First-principles data

1. hexagonal Ag2Ta2(P2O7)3 in P63/m: DFT (r2SCAN) electron density-of-states effective mass 1.9 m_e, effective density of states in the conduction band at room temperature 6.5e+19 per cm³, energy difference between the first and second conduction bands 0.00 eV, density of states effective mass of holes 42 m_e, N_V (300 K) 6.8e+21 per cm³, energy separation ΔE to the next valence band 0.00 eV
2. monoclinic BaBiAlSe4 in P21/m: r²SCAN+rVV10 electron density-of-states effective mass 1.9 m_e, effective density of states in the conduction band at room temperature 6.6e+19 per cm³, energy difference between the first and second conduction bands 0.13 eV, valence-band hole effective mass 0.89 m_e, density of states effective mass of holes 1.9 m_e, N_V (300 K) 6.4e+19 per cm³
3. triclinic LiFe(AsO4)(CO3) in P1: r²SCAN+U electron density-of-states effective mass 15 m_e, effective density of states in the conduction band at room temperature 1.4e+21 per cm³, gap to the next-higher conduction band in the same spin channel 0.23 eV, valence-band hole effective mass 27 m_e, density of states effective mass of holes 12 m_e, N_V (300 K) 1.1e+21 per cm³
4. tetragonal Rb3TiF7 in P4/mbm: DFT (r2SCAN) electron density-of-states effective mass 42 m_e, effective density of states in the conduction band at room temperature 6.9e+21 per cm³, energy difference between the first and second conduction bands 0.00 eV, valence-band hole effective mass 5.8 m_e, density of states effective mass of holes 22 m_e, N_V (300 K) 2.5e+21 per cm³
5. monoclinic Tl5US5 in C2/m: r²SCAN+rVV10 electron density-of-states effective mass 4.7 m_e, effective density of states in the conduction band at room temperature 2.5e+20 per cm³, gap to the next-higher conduction band in the same spin channel 0.09 eV, valence-band hole effective mass 45 m_e, density of states effective mass of holes 15 m_e, N_V (300 K) 1.4e+21 per cm³
6. strontianite (SrCO3) in Pnma: DFT (r2SCAN) electron density-of-states effective mass 1.0 m_e, effective density of states in the conduction band at room temperature 2.6e+19 per cm³, energy difference between the first and second conduction bands 0.64 eV, valence-band hole effective mass 2.4 m_e, density of states effective mass of holes 5.7 m_e, N_V (300 K) 3.4e+20 per cm³
7. rhombohedral ZrP2S6 in R3: r²SCAN+rVV10 electron density-of-states effective mass 4.7 m_e, effective density of states in the conduction band at room temperature 2.6e+20 per cm³, energy difference between the first and second conduction bands 0.24 eV, valence-band hole effective mass 1.7 m_e, density of states effective mass of holes 5.8 m_e, N_V (300 K) 3.5e+20 per cm³
8. monoclinic Tl2TeSe4 in C2/m: r²SCAN+rVV10 electron density-of-states effective mass 0.48 m_e, effective density of states in the conduction band at room temperature 8.3e+18 per cm³, energy difference between the first and second conduction bands 1.15 eV, valence-band hole effective mass 0.49 m_e, density of states effective mass of holes 1.7 m_e, N_V (300 K) 5.7e+19 per cm³
9. K3GaBi2 in Ibam: r²SCAN+rVV10 electron density-of-states effective mass 0.089 m_e, effective density of states in the conduction band at room temperature 6.6e+17 per cm³, energy difference between the first and second conduction bands 0.74 eV, valence-band hole effective mass 1.5 m_e, density of states effective mass of holes 3.2 m_e, N_V (300 K) 1.4e+20 per cm³
10. Ba2FeScO5 in P21/m: r²SCAN+U electron density-of-states effective mass 6.9 m_e, effective density of states in the conduction band at room temperature 4.5e+20 per cm³, gap to the next-higher conduction band in the same spin channel 0.00 eV, valence-band hole effective mass 3.6 m_e, density of states effective mass of holes 3.7 m_e, N_V (300 K) 1.8e+20 per cm³
11. B2AsP in I-42d: DFT (r2SCAN) electron density-of-states effective mass 0.69 m_e, effective density of states in the conduction band at room temperature 1.4e+19 per cm³, energy difference between the first and second conduction bands 0.47 eV, valence-band hole effective mass 0.34 m_e, density of states effective mass of holes 0.91 m_e, N_V (300 K) 2.2e+19 per cm³
12. trigonal NaSrLaH6 in P3: DFT (r2SCAN) electron density-of-states effective mass 1.8 m_e, effective density of states in the conduction band at room temperature 6.1e+19 per cm³, energy difference between the first and second conduction bands 0.52 eV, valence-band hole effective mass 2.5 m_e, density of states effective mass of holes 6.1 m_e, N_V (300 K) 3.8e+20 per cm³
13. tetragonal Cs3Pd2Br7 in I4/mmm: r²SCAN+rVV10 electron density-of-states effective mass 1.8 m_e, effective density of states in the conduction band at room temperature 6.2e+19 per cm³, gap to the next-higher conduction band in the same spin channel 1.01 eV, valence-band hole effective mass 0.25 m_e, density of states effective mass of holes 1.7 m_e, N_V (300 K) 5.4e+19 per cm³
14. orthorhombic NaYb2OsO6 in Pmn21: DFT (r2SCAN) electron density-of-states effective mass 14 m_e, effective density of states in the conduction band at room temperature 1.4e+21 per cm³, gap to the next-higher conduction band in the same spin channel 0.00 eV, spin splitting between the conduction band edges 0.70 eV, valence-band hole effective mass 4.2 m_e, density of states effective mass of holes 4.4 m_e
15. cubic Tl2ZnMnF6 in Fm-3m: r²SCAN+U electron density-of-states effective mass 0.52 m_e, effective density of states in the conduction band at room temperature 9.5e+18 per cm³, gap to the next-higher conduction band in the same spin channel 0.21 eV, valence-band hole effective mass 1.7 m_e, density of states effective mass of holes 3.1 m_e, N_V (300 K) 1.4e+20 per cm³
16. tetragonal Li2SrSnO4 in I-42m: DFT (r2SCAN) electron density-of-states effective mass 0.47 m_e, effective density of states in the conduction band at room temperature 8.1e+18 per cm³, energy difference between the first and second conduction bands 3.04 eV, valence-band hole effective mass 3.7 m_e, density of states effective mass of holes 7.3 m_e, N_V (300 K) 5e+20 per cm³
17. monoclinic La2AcPuO8 in P2/m: DFT (r2SCAN) electron density-of-states effective mass 3.8 m_e, effective density of states in the conduction band at room temperature 1.9e+20 per cm³, gap to the next-higher conduction band in the same spin channel 0.23 eV, spin splitting between the conduction band edges 0.21 eV, valence-band hole effective mass 1.9 m_e, density of states effective mass of holes 2.5 m_e
18. cubic Li6O(AsO4)I in F-43m: DFT (r2SCAN) electron density-of-states effective mass 0.53 m_e, effective density of states in the conduction band at room temperature 9.8e+18 per cm³, energy difference between the first and second conduction bands 2.73 eV, valence-band hole effective mass 9.8 m_e, density of states effective mass of holes 19 m_e, N_V (300 K) 2e+21 per cm³
19. monoclinic InTi2Cl8 in C2/m: r²SCAN+U+rVV10 electron density-of-states effective mass 13 m_e, effective density of states in the conduction band at room temperature 1.1e+21 per cm³, gap to the next-higher conduction band in the same spin channel 0.75 eV, valence-band hole effective mass 24 m_e, density of states effective mass of holes 12 m_e, N_V (300 K) 1e+21 per cm³
20. tetragonal AgMnAsS3 in P4322: DFT (r2SCAN) electron density-of-states effective mass 0.99 m_e, effective density of states in the conduction band at room temperature 2.5e+19 per cm³, gap to the next-higher conduction band in the same spin channel 0.00 eV, valence-band hole effective mass 1.2 m_e, density of states effective mass of holes 2.0 m_e, N_V (300 K) 7e+19 per cm³
21. rhombohedral K2CaSnBr6 in R3: r²SCAN+rVV10 electron density-of-states effective mass 4.0 m_e, effective density of states in the conduction band at room temperature 2e+20 per cm³, energy difference between the first and second conduction bands 0.06 eV, valence-band hole effective mass 2.4 m_e, density of states effective mass of holes 2.1 m_e, N_V (300 K) 7.5e+19 per cm³
22. triclinic BaSnVF6 in P1: r²SCAN+U electron density-of-states effective mass 1.2 m_e, effective density of states in the conduction band at room temperature 3.5e+19 per cm³, gap to the next-higher conduction band in the same spin channel 0.87 eV, spin splitting between the conduction band edges 0.02 eV, density of states effective mass of holes 29 m_e, N_V (300 K) 4e+21 per cm³
23. monoclinic Ca3Ta2O8 in C2/c: DFT (r2SCAN) electron density-of-states effective mass 8.5 m_e, effective density of states in the conduction band at room temperature 6.2e+20 per cm³, energy difference between the first and second conduction bands 0.00 eV, valence-band hole effective mass 3.6 m_e, density of states effective mass of holes 9.4 m_e, N_V (300 K) 7.3e+20 per cm³
24. rhombohedral Ag2Cr3TaS8 in R-3m: DFT (r2SCAN) electron density-of-states effective mass 0.41 m_e, effective density of states in the conduction band at room temperature 6.5e+18 per cm³, gap to the next-higher conduction band in the same spin channel 0.08 eV, valence-band hole effective mass 0.46 m_e, density of states effective mass of holes 0.46 m_e, N_V (300 K) 7.9e+18 per cm³
25. trigonal NaFeAlH6 in P312: DFT (r2SCAN) electron density-of-states effective mass 1.8 m_e, effective density of states in the conduction band at room temperature 6e+19 per cm³, energy difference between the first and second conduction bands 1.22 eV, valence-band hole effective mass 9.4 m_e, density of states effective mass of holes 14 m_e, N_V (300 K) 1.3e+21 per cm³
26. triclinic Np2O3Cl4 in P-1: r²SCAN+rVV10 electron density-of-states effective mass 5.5 m_e, effective density of states in the conduction band at room temperature 3.2e+20 per cm³, gap to the next-higher conduction band in the same spin channel 0.05 eV, valence-band hole effective mass 13 m_e, density of states effective mass of holes 14 m_e, N_V (300 K) 1.4e+21 per cm³
27. tetragonal Cu2InBSe4 in I-4: DFT (r2SCAN) electron density-of-states effective mass 0.12 m_e, effective density of states in the conduction band at room temperature 1.1e+18 per cm³, energy difference between the first and second conduction bands 1.14 eV, valence-band hole effective mass 1.0 m_e, density of states effective mass of holes 3.9 m_e, N_V (300 K) 1.9e+20 per cm³
28. Ba2AlTeO6 in R-3m: DFT (r2SCAN) electron density-of-states effective mass 1.8 m_e, effective density of states in the conduction band at room temperature 6.1e+19 per cm³, energy difference between the first and second conduction bands 0.26 eV, valence-band hole effective mass 2.3 m_e, density of states effective mass of holes 5.8 m_e, N_V (300 K) 3.5e+20 per cm³
29. orthorhombic Zr3N4 in Pnma: DFT (r2SCAN) electron density-of-states effective mass 4.6 m_e, effective density of states in the conduction band at room temperature 2.5e+20 per cm³, energy difference between the first and second conduction bands 0.00 eV, valence-band hole effective mass 0.86 m_e, density of states effective mass of holes 0.88 m_e, N_V (300 K) 2.1e+19 per cm³
30. CsBaP3 in C2/m: r²SCAN+rVV10 electron density-of-states effective mass 2.1 m_e, effective density of states in the conduction band at room temperature 7.8e+19 per cm³, energy difference between the first and second conduction bands 0.24 eV, valence-band hole effective mass 3.4 m_e, density of states effective mass of holes 7.2 m_e, N_V (300 K) 4.8e+20 per cm³
31. monoclinic ordered Na0.5Li0.5CeBr4 in P2/m: r²SCAN+U electron density-of-states effective mass 18 m_e, effective density of states in the conduction band at room temperature 1.9e+21 per cm³, gap to the next-higher conduction band in the same spin channel 0.01 eV, density of states effective mass of holes 32 m_e, N_V (300 K) 4.5e+21 per cm³, splitting between the top valence band and the next same-spin band 1.05 eV
32. monoclinic SrPt(PO4)2 in C2/c: DFT (r2SCAN) electron density-of-states effective mass 6.2 m_e, effective density of states in the conduction band at room temperature 3.9e+20 per cm³, energy difference between the first and second conduction bands 0.00 eV, valence-band hole effective mass 3.6 m_e, density of states effective mass of holes 5.7 m_e, N_V (300 K) 3.4e+20 per cm³